Simulation summary

Q: What does SevenNet-0 (machine-learned potential) give for β-HgS (F-43m, No. 216)?
A: The cell volume V (Z = 4) is 217.1 Å³ and the volume per atom is 27.14 Å³.

Q: What does DFT (PBE) give for MgO (Fm-3m, No. 225)?
A: The unit cell volume is 78.47 Å³ and the number of formula units Z is 4.

Task: estimate the r2SCAN meta-GGA result for Li₄BaSn₄Te₇ (P-3m1, No. 164).
Answer: unit cell volume 488.0 Å³, number of atoms in the cell 16 and volume per atom 30.50 Å³

Q: What does r2SCAN meta-GGA give for KGaF₄ (Cmcm, No. 63)?
A: The cell volume V (Z = 4) is 352.3 Å³ and the volume per atom is 14.68 Å³.

Q: What does PET-OMat-S (machine-learned potential) give for Nb₂MoRu₉ (P4/mmm, No. 123)?
A: The cell volume V (Z = 1) is 175.8 Å³.

Q: What does vdW-DF give for Sr₂AuO₂I (R-3m, No. 166)?
A: The conventional cell volume (hexagonal axes, 18 atoms) is 478.7 Å³.

Q: What does HSE06 hybrid DFT give for CsLiLu2O4 (R-3m)?
A: The volume of the conventional unit cell (hexagonal axes) is 349.9 Å³ and the number of atoms in the cell is 24.

Task: estimate the r2SCAN+rVV10 result for BaLa₂O₄ (Fd-3m, No. 227).
Answer: unit cell volume 1144 Å³, number of formula units Z 8 and volume per atom 20.42 Å³

Q: What does r2SCAN meta-GGA give for WCoIrRh (I-4m2, No. 119)?
A: The volume of the unit cell is 109.3 Å³ and the number of formula units Z is 2.

Task: estimate the PET-OMat-S (machine-learned potential) result for SnSi₃ (Cmcm, No. 63).
Answer: cell volume 379.2 Å³ and number of formula units Z 4

Q: What does DFT (PBEsol) give for delta′-NbN (P63/mmc)?
A: The cell volume (Z = 2) is 41.70 Å³.

Task: estimate the r2SCAN meta-GGA result for La₁₂Y₁₁InO₂₄(O₂)₁₂ (Cm, No. 8).
Answer: conventional cell volume 2030 Å³ and number of formula units Z 2